r2SCAN run on hexagonal WC (P-6m2) finished: energy released upon reaction with solid Ni = 0.00 eV per Ni atom, weight gain in the first step of nickel uptake = 0.0 %